Computed values

Calculations on Rh3In2Se2 (R-3m) with r2SCAN yield an elastic constant (C11) of 193 GPa, an elastic constant (C12) of 73.2 GPa, an elastic constant (C13) of 64.3 GPa, an elastic constant (C33) of 167 GPa, an elastic constant (C44) of 43.9 GPa and an elastic constant (C14) of -14.6 GPa. With HSE06 with spin–orbit coupling, we obtain for In8As7P (F-43m) a undoped Seebeck coefficient with scattering by density of states (300 K) of -742 μV/K, a undoped Seebeck coefficient with scattering by density of states (600 K) of -348 μV/K and a undoped Seebeck coefficient with scattering by density of states (900 K) of -219 μV/K. Calculations on Sr2ZnCdO2S2 (Cm) with PBEsol yield a static dielectric constant of 11. With HSE06+D3, we obtain for Ag2InGaSe4 (I-4) a formation energy of -0.5 eV/atom. Calculations on TaCs2SBr5 (I4mm) with PBEsol yield a formation energy of -1.5 eV/atom. Calculations on MoGdO4F (P21/c) with r2SCAN shifted to the HSE06 gap yield an onset of direct absorption at 1 per μm of 5.43 eV, a calculated onset above band gap of 0.12 eV, an onset of direct absorption at 10 per μm of 5.49 eV, a direct absorption at 589 nm of 0.00 per μm and an efficiency of an ideal solar cell 0.5 μm thick by direct absorption of 0.0 %. Calculations on BaSrPd2As4 (Amm2) with r2SCAN yield an elastic constant (C11) of 126 GPa, an elastic constant (C12) of 46.0 GPa, an elastic constant (C13) of 54.0 GPa, an elastic constant (C22) of 110 GPa, an elastic constant (C23) of 49.7 GPa and an elastic constant (C33) of 128 GPa. With r2SCAN, we obtain for La2RuSi3 (Fmmm) a nearest neighbours (Ru–Si) of 2.38 Å, a nearest neighbours (La–Ru) of 3.19 Å and a nearest neighbours (La–Si) of 3.20 Å. Calculations on Sr4Ca4Mg (I4/mmm) with r2SCAN yield a quadrupole coupling size (Ca) of 0.220 MHz, a highest NQR line (Ca) of 0.047 MHz, a field gradient Vzz (Mg) of -0.44 ×10²¹ V/m², a field gradient's asymmetry (Mg) of 0.00, a quadrupole coupling size (Mg) of 2.13 MHz and a highest NQR line (Mg) of 0.639 MHz. With r2SCAN, we obtain for TiTaB3 (titanium tantalum boride) (Cmcm) (remark: metallic, and in good metals electrons carry most of the heat) a bulk over shear modulus of 1.14, a longitudinal sound speed of 8.20 km/s, a transverse sound speed of 5.21 km/s, a mean sound speed of 5.73 km/s, a Debye temperature of 802 K and a minimum lattice thermal conductivity of 2.3 W/(m K). With r2SCAN, we obtain for Ba2LiC3F (P4/mbm) a bulk modulus of 64 GPa. Calculations on Cd2UO5 (cadmium uranium oxide) (C2/c) with r2SCAN yield an electrons per atom (filled shells, O 2p) of 4.8 and a band centre from the valence band top (filled shells, O 2p) of -2.02 eV. With r2SCAN+rVV10 shifted to the HSE06 gap, we obtain for ScHBrCl (P63mc) a refractive index at long wavelengths of 2.19, an electronic permittivity of 4.78, a refractive index at 589 nm of 2.28, a birefringence at long wavelengths of 0.139, a birefringence at 589 nm of 0.178 and a Abbe number of 18. With r2SCAN+rVV10 with HSE06 band edges, we obtain for MgO(100) [Fm-3m] with an AlSb(110) [F-43m] overlayer a valence offset (film less substrate) of 3.47 eV and a conduction offset (film less substrate) of -1.67 eV. Calculations on nitrogen-site carbon in ThNF (thorium nitride fluoride) (R-3m) with DD-RSH-CAM yield a transition level above valence band (+1/0) of 0.78 eV, a transition level below conduction band (+1/0) of 3.15 eV, a transition level above valence band (0/-1) of 1.19 eV and a transition level below conduction band (0/-1) of 2.75 eV. With r2SCAN, we obtain for the 151Eu Mössbauer spectrum of RbEuPO4 (Pnma) an isomer shift against EuF3 (Eu) of -15.1 mm/s, a quadrupole coupling (Eu) of -15.09 mm/s, a field gradient Vzz (Eu) of -12.0 ×10²¹ V/m² and a field gradient's asymmetry (Eu) of 0.57.